Calculated properties

1. GaP (gallium(III) phosphide) in R-3m, rhombohedral: PET-OMAD-S (machine-learned potential) unit cell volume (hexagonal axes) 241.3 Å³, number of atoms in the cell 12
2. AlB₅Sb₆ in Amm2, orthorhombic: PBE+D3 unit cell volume 596.6 Å³, number of atoms in the cell 24
3. TiCoNiGe in I-4m2: r2SCAN unit cell volume 98.80 Å³, number of atoms in the cell 8
4. ScMnCo₄ in F-43m, cubic: MACE-MPA-0 (machine-learned potential) unit cell volume 313.9 Å³, number of formula units Z 4, volume per atom 13.08 Å³
5. K3AuH4 in Pmmn: r2SCAN unit cell volume 295.5 Å³, number of formula units Z 2, volume per atom 18.47 Å³
6. CaMg5O6 in C2/m: HSE06 unit cell volume 241.7 Å³, number of formula units Z 2
7. RbK₂P in Fm-3m, cubic: r2SCAN+D3(BJ) unit cell volume 488.6 Å³, number of formula units Z 4
8. Li₈Zn₄GaGe₂VS₁₆ in P-42m, tetragonal: r2SCAN+rVV10 unit cell volume 623.7 Å³, number of atoms in the cell 32